Simulation summary

CsRb3K2As2 [P3m1], -1% uniaxial strain along [0001] by hybrid DFT (HSE06) -> calculated smallest direct gap 0.679 eV
GeRbSSe2Tl [C2/m] by r2SCAN+rVV10 -> hole mass (along b) 0.51 m_e, hole mass (at 4° from a) 1.7 m_e, hole mass (at 4° from the normal to the ab plane) 5.7 m_e
TiV2Pt9 [P4/mmm] by DFT (r2SCAN) -> quadrupole coupling size (V) 0.386 MHz, highest NQR line (V) 0.083 MHz
Al3RuO6 [C2] by hybrid DFT (HSE06) -> magnetic moment 0.00 μB/atom
Ga2GeSe [I-42d], Ge on Ga's site, in the growth that favours it most by r2SCAN with HSE06 band edges -> formation energy with Fermi level in mid gap 0.91 eV
ZnIn2 [Cmmm] by DFT (r2SCAN) -> density 7.316 g/cm³, mean distance to the nearest neighbour 2.964 Å, lattice constant a 4.933 Å, lattice constant b 12.89 Å, lattice constant c 4.212 Å, mean distance from the Zn site to its 12 nearest neighbours 3.161 Å
monoclinic neodymium aluminium borate [C2/c], at 600 K by DFT (r2SCAN) -> frequency below which heat is carried in 100 nm grains (50%) 131 cm-1, frequency below which heat is carried in 100 nm grains (90%) 380 cm-1
ZrSi2 on Cd2SeTe(110) by r2SCAN with HSE06 band edges (remark: this method failed a lab check: a barrier's change between two contacts on one III–V crystal; this method failed a lab check: a barrier's change between two nitrides or other such compounds on Si or Ge) -> electron barrier -0.09 eV, hole barrier 1.18 eV
clinopyroxene magnesium metagermanate [C2/c], mobile electrons by HSE06+SOC -> highest power factor over relaxation time (300 K) 2.5 ×10¹⁰ W/(m K² s), highest power factor over relaxation time (600 K) 7.0 ×10¹⁰ W/(m K² s), highest power factor over relaxation time (900 K) 13 ×10¹⁰ W/(m K² s)
AsBaBiSb [Cm] by DFT (r2SCAN) (remark: doubtful: the gap is so narrow that the bands may be crossed or inverted) -> calculated band gap 0.13 eV
LiSe4Tl2U [P2/m] by r2SCAN+rVV10 -> energy above hull 16 meV/atom, cohesive energy 3.93 eV/atom, density 7.44 g/cm³, formation energy with spin-orbit coupling -1.012 eV/atom
Co2Pd5Pt2Sn [Cmmm], double counting: fixed, bands: r2scan, kelvin: 600 by r2SCAN+DMFT at 600 K with a fixed double counting -> magnetic ions' share of the states at the poorer edge of the gap by DMFT, taken as 0 if there is no gap or a wide band sets it 0.00 %
Ge7Sn3 [Imm2] by PET-MAD-S 1.6 (machine-learned potential) (remark: without LO-TO splitting) -> highest zone-center phonon 259 cm-1
AlBa2Cu2F11 [P3_2] by DFT (r2SCAN) -> gap slope with pressure -6.9 meV/GPa, calculated gap slope with log volume 0.43 eV, calculated least direct gap slope with log volume 0.42 eV, log moment slope with log volume 0.01, hydrostatic bulk modulus 61.7 GPa
MgSc2Zn3 [P-3m1] by DFT (r2SCAN) -> elastic constant (C11) 148 GPa, elastic constant (C12) 51.7 GPa, elastic constant (C13) 27.9 GPa, elastic constant (C33) 168 GPa, elastic constant (C44) 37.1 GPa, elastic constant (C14) 21.1 GPa
IrNi5 [Cm] by DFT (r2SCAN) -> electrons per atom (filled shells, Ni 3d) 8.8, band centre from the Fermi level (filled shells, Ni 3d) -2.28 eV, electrons per atom (filled shells, Ir 5d) 8.0, band centre from the Fermi level (filled shells, Ir 5d) -3.91 eV